Simulation summary

monoclinic B1 Ni1 Se3 (C2/m, no. 12) was studied in r2SCAN+rVV10, where its shear modulus G equals 24.9 GPa, its Young's modulus of elasticity equals 63.9 GPa, its Poisson's ratio equals 0.28, its ρ$_{calc}$ equals 5.65 g/cm³, its bulk modulus B equals 33.3 GPa and its A^U equals 12.